Calculated properties

We ran HSE06 on Tl2Rh2NpS6 (C2/m) and found that its calculated bandgap energy is 1.44 eV. When PdNaPS$_4$ (I4/mcm, tetragonal) is calculated with HSE06, the calculated bandgap energy is 2.25 eV. When Nb2Zr2Se7Te (Pm) is calculated with PBEsol+DMFT, the calculated bandgap energy is 0.00 eV. We ran DD-RSH-CAM on sulfur (S) (C222$_1$, orthorhombic) and found that its calculated bandgap energy is 3.46 eV. Experimentally, S (Fddd) has a band gap of 2.65 eV (direct).